First-principles data

formula  symmetry  method  remark  result
ScPd2Ga2  P-3m1, no. 164  r²SCAN  -  unit cell volume 87.71 Å³; number of atoms in the cell 5
AgHg2GaTe4  I-4  HSE  -  unit cell volume (16 atoms) 527.8 Å³
MgAl3Si8  R-3m, no. 166  PET-OMat-S (machine-learned potential)  -  unit cell volume (hexagonal axes) 652.7 Å³; number of formula units Z 3
RbCs2OCl  P4/mbm, no. 127  DFT-LDA  -  unit cell volume 310.5 Å³; number of formula units Z 2; volume per atom 31.05 Å³
Ca4Sb2S  I-42d  r²SCAN+rVV10  -  unit cell volume (28 atoms) 780.6 Å³
ZrGeSb  P4/nmm, no. 129  r²SCAN+rVV10  -  unit cell volume 125.8 Å³; number of atoms in the cell 6; volume per atom 20.96 Å³
Mg2Hg2ZnTe5  I-4m2, no. 119  r²SCAN  -  unit cell volume 668.0 Å³; number of formula units Z 2
Hf2Mn3Ir  R-3m, no. 166  GGA-PBEsol  not the ground state  unit cell volume (hexagonal axes, Z = 3) 256.7 Å³; volume per atom 14.26 Å³
TaNbRu6  P4/mmm, no. 123  PET-OMat-S (machine-learned potential)  -  unit cell volume 118.5 Å³; number of formula units Z 1; volume per atom 14.81 Å³
Y2S2Se  Immm  HSE  -  unit cell volume (10 atoms) 276.2 Å³
half-Heusler NiZnSb  -  GGA-PBEsol  -  unit cell volume (Z = 4) 201.0 Å³
Cs3GdI6  P-31c, no. 163  GGA-PBE  -  unit cell volume (Z = 2) 1261 Å³
LiPbO(OH)  Pmn21, no. 31  rev-vdW-DF2  -  unit cell volume 122.6 Å³; number of atoms in the cell 10; volume per atom 12.26 Å³
HfZrSnTe6  P3m1, no. 156  r²SCAN+rVV10  -  unit cell volume (9 atoms) 284.9 Å³
zirconia  Pbcn, no. 60  GGA-PBE  -  unit cell volume (12 atoms) 152.8 Å³
HgZn3S2Se2  Pm, no. 6  r²SCAN  -  unit cell volume (8 atoms) 181.1 Å³
GeTiO4  Pmn21, no. 31  rigid-ion Morse (force field)  -  unit cell volume (Z = 2) 119.1 Å³
La4Mn5As8  Amm2  GGA-PBE  -  unit cell volume 705.8 Å³; number of atoms in the cell 34
TmHg  Pm-3m, no. 221  GGA-PBE  -  unit cell volume (2 atoms) 52.72 Å³
MgSn2O3  Pnma, no. 62  r²SCAN  -  unit cell volume (Z = 4) 375.8 Å³
Ti8WSn2  Immm, no. 71  r²SCAN  -  unit cell volume 399.1 Å³; number of formula units Z 2; volume per atom 18.14 Å³
C22H14N2  P21/c, no. 14  PET-MAD-S 1.6+D3(BJ) (machine-learned potential)  -  unit cell volume (Z = 2) 694.5 Å³
RhPt4Al5  P4/m, no. 83  r²SCAN  -  unit cell volume 142.1 Å³; number of atoms in the cell 10; volume per atom 14.21 Å³
Ba5Ga6  P-6m2, no. 187  PET-OMat-S (machine-learned potential)  -  unit cell volume 347.1 Å³; number of atoms in the cell 11; volume per atom 31.55 Å³
LuScAu2O6  P2/m  DFT-LDA  -  unit cell volume (10 atoms) 130.5 Å³
In2Al3P4As  Imm2, no. 44  HSE  -  unit cell volume 456.2 Å³; number of formula units Z 2; volume per atom 22.81 Å³
Rb2LaCeSe4  P2/m, no. 10  r²SCAN+rVV10  -  unit cell volume (Z = 1) 266.2 Å³
Zn2TiON2  P21, no. 4  r²SCAN  -  unit cell volume 143.5 Å³; number of formula units Z 2; volume per atom 11.96 Å³
MgSc2SiO6  R-3, no. 148  GGA-PBEsol  -  unit cell volume (hexagonal axes, 30 atoms) 295.6 Å³
Cs2LiMnCl6  C2/m, no. 12  r²SCAN+U+rVV10  -  unit cell volume 530.2 Å³; number of formula units Z 2
In3AlGaN5  Cm, no. 8  MACE-MPA-0 (machine-learned potential)  -  unit cell volume 277.7 Å³; number of formula units Z 2
NbSn2  I4/mcm, no. 140  rSCAN  -  unit cell volume 270.0 Å³; number of formula units Z 4